First-principles data

Within HSE06+D3(BJ), C4H8N2Se4 (space group C2/m) is found to have a unit cell volume of 550.6 Å³ and a number of atoms in the cell of 36.
In3S4 (space group R-3m) was studied in r2SCAN+rVV10, where its unit cell volume (hexagonal axes) equals 466.4 Å³, its number of formula units Z equals 3 and its volume per atom equals 22.21 Å³.